Calculated properties

Calculations on the (010) surface of Ti₄GeSi₇ (#2) (terminated by GeSi₃ over 4 Ti) with DFT (r2SCAN) yield an outer atoms move out from slab middle (Si) of -0.17 Å and an outer atoms move out from slab middle (Ge) of 0.03 Å.
Calculations on MoCo₂Zn (#225) with DFT (r2SCAN) yield a formation energy of 0.04 eV/atom.
With HSE06+D3, we obtain for Sb4SSe3Te2 (R3m) a mean electron effective mass of 0.18 m_e.
Calculations on Al0.3125Ga0.6875Sb/Al0.1875Ga0.8125Sb on GaSb(110) with HSE06 + spin-orbit coupling yield an electron barrier from the first layer into the second of -0.129 eV, a hole barrier from the first layer into the second of -0.051 eV, a computed first layer's gap of 0.983 eV and a computed second layer's gap of 0.802 eV.
With DFT (r2SCAN), we obtain for Sr3Ga3Ge2SbO14 (P321) an electronic permittivity of 3.25, an ionic permittivity of 9.80, a refractive index of 1.80, a birefringence of 0.026, a reflectance below the gap of 0.082 and an electronic polarisability of 31.9 Å³ per formula unit.
With HSE06 + spin-orbit coupling, we obtain for negative charge carriers (e⁻) in chalcopyrite cadmium silicon arsenide a Seebeck coefficient at 900 K (doping 1e+18 per cm³) of -391 μV/K, a Seebeck coefficient at 900 K (doping 1e+19 per cm³) of -230 μV/K and a Seebeck coefficient at 900 K (doping 1e+20 per cm³) of -181 μV/K.
Calculations on YFe₂GeSi (#107) with DFT (r2SCAN) yield a net magnetic moment of 1.03 μB/atom.
With PET-OMat-S (machine-learned potential), we obtain for Mg₃Y₆AlIn₂ (#71) a formation energy of -0.34 eV/atom.
Calculations on zirconium tetraiodide (#15) with r2SCAN+rVV10 yield an elastic constant (C44) of 10.2 GPa, an elastic constant (C55) of 10.8 GPa, an elastic constant (C66) of 8.1 GPa, an elastic constant (C15) of -1.6 GPa, an elastic constant (C25) of 0.2 GPa and an elastic constant (C35) of -2.4 GPa.
Calculations on orthorhombic copper cadmium germanium selenide with DFT (r2SCAN) yield a bulk over shear modulus of 2.56, a longitudinal sound speed of 4.13 km/s, a transverse sound speed of 2.09 km/s, a mean sound speed of 2.35 km/s, a Debye temperature of 245 K and a minimum lattice thermal conductivity of 0.57 W/(m K).
Calculations on LaV2O6 (C2/m) (+1.5% biaxial strain in the (010) plane) with vdW-DF2 yield a net magnetic moment of 0.11 μB/atom.
With hybrid DFT (HSE06), we obtain for Tl₂UPu₂S₆ (#12) a computed band gap of 2.06 eV.
With r2SCAN+rVV10, we obtain for CsZnBi (P4/nmm) (remark: doubtful: it includes the strain energy of another functional's geometry) a formation energy of -0.35 eV/atom.
Calculations on HfTa4W (C2/m) with DFT (r2SCAN) yield an interband ε2 (3 eV) of 16 and an interband ε2 (5 eV) of 16.
With DFT (r2SCAN), we obtain for CsNbI6 (R-3m) a computed smallest direct gap of 0.818 eV.
Calculations on Fe₉Zn (#123) with DFT (r2SCAN) yield a largest atomic moment of 2.82 μB, a magnetisation of 2.32 T, a size of the spin polarisation at Fermi level of 57 % and a lead of parallel spins over the best other order of 22 meV per magnetic atom.
With DFT (r2SCAN), we obtain for Hf3Mn3C (Fd-3m) a formation energy of -0.40 eV/atom.
With DFT (r2SCAN), we obtain for BaAg₂ (#191) a colour CIELAB (L*) of 81, a colour CIELAB (a*) of -3, a colour CIELAB (b*) of 6 and a colour CIELAB (C*) of 6.
With r2SCAN+rVV10, we obtain for C₃H₁₄N₂O₁₁S₂U (#2) a field gradient Vzz (U) of 104 ×10²¹ V/m² and a field gradient's asymmetry (U) of 0.04.
With DFT (r2SCAN), we obtain for IrAlSi (#41) an energy above competing phases of -95 meV/atom.
Calculations on the (101̄0) surface of Zr₃Ru₂NiGa₃ (#189) (12.3 Å thick layer) with optPBE-vdW yield a work function of 4.16 eV.
With DFT (r2SCAN), we obtain for cesium zirconate (#63) a net magnetic moment of 0.00 μB/atom.
Calculations on Cs₂CeCo₂O₆ (#166) with r2SCAN+U yield an electron mass (in the ab plane) of 17 m_e.
With DFT (r2SCAN), we obtain for Pd₆Cu₅Si (#65) an electrons per atom (filled shells, Pd 4d) of 9.4, a band centre from the Fermi level (filled shells, Pd 4d) of -3.29 eV, an electrons per atom (filled shells, Cu 3d) of 9.8, a band centre from the Fermi level (filled shells, Cu 3d) of -2.31 eV, an electrons per atom (filled shells, Si 3p) of 2.7 and a band centre from the Fermi level (filled shells, Si 3p) of -4.89 eV.
With DFT (r2SCAN), we obtain for RbNdO₂ (#166) an isochoric specific heat at 298 K of 0.340 J/(g K).
With hybrid DFT (HSE06), we obtain for the Mg self-interstitial (Mgᵢ) in MgZnO₂ (#166) (remark: further charges may be stable) a transition level above valence band (+2/+1) of 4.40 eV, a transition level below conduction band (+2/+1) of 0.07 eV, a transition level above valence band (+1/0) of 4.45 eV and a transition level below conduction band (+1/0) of 0.02 eV.
Calculations on hcp rhenium (#194) with DFT (r2SCAN) yield a superconducting temperature at other mu star (0.10) of 7.9 K and a superconducting temperature at other mu star (0.16) of 4.7 K.
Calculations on Li2V3O5 (C2/m) with r2SCAN+U yield a spin polarisation of a current along its best direction of 0.00 %, a largest altermagnetic splitting of 0.00 eV and a mean altermagnetic splitting of 0.000 eV.
With hybrid DFT (HSE06), we obtain for Eu₂Mg₄AgAu (#38) a density of states within about 0.4 eV of the Fermi level of 0.466 states/eV per atom, a spin polarisation near the Fermi level of 5.19 %, a highest zone-centre vibration of the computed cell of 221.6 cm⁻¹, a largest spin moment on one atom of 7.000 μB and an energy of mixing from EuMg2Au and EuMg2Ag in the Cmcm structure of 2.397 meV/atom.
With rVV10, we obtain for Pb2SnBr6 (R-3m) a computed band gap of 1.91 eV.
Calculations on Zn₂InO₄ (#12) with DFT (r2SCAN) yield a density of 5.95 g/cm³, an energy above competing phases of 93 meV/atom and a cohesive energy of 3.89 eV/atom.
With DFT (r2SCAN), we obtain for Li₂MgCdAs₂ (#115) a mean lattice thermal conductivity at 300 K of 3.923 W/(m K), a lattice thermal conductivity across the c axis at 300 K of 4.382 W/(m K), a lattice thermal conductivity along the c axis at 300 K of 3.006 W/(m K) and a mean lattice thermal conductivity at 300 K with a single isotope of each element of 3.992 W/(m K).